* Na$_2$V(SO$_4$)F$_3$ (space group P$\bar{1}$): HSE06 largest magnitude of the magnetisation integrated over one V-centred atomic sphere 1.52 μ_B
* Ga$_2$O$_3$ (space group Pbcn): PBEsol theoretical band gap E$_g$ 2.4 eV [measured: Ga2O3 (monoclinic, C2/m): band gap = 4.9 eV]